Task: estimate the HSE06 with spin–orbit coupling result for the interface of SiGe (Ge content 78.125%) with SiSn (Sn content 9.375%) on a (001) Si$_{0.375}$Ge$_{0.625}$ substrate.
Answer: computed band gap of Si$_{0.21875}$Ge$_{0.78125}$ 0.890 eV and computed band gap of Si$_{0.90625}$Sn$_{0.09375}$ 0.776 eV

Task: estimate the HSE06 with spin–orbit coupling result for the interface of In$_{0.25}$Al$_{0.625}$Ga$_{0.125}$N with GaN on a (0001) ZnO substrate.
Answer: computed band gap of In$_{0.25}$Al$_{0.625}$Ga$_{0.125}$N 3.337 eV and computed band gap of GaN 3.036 eV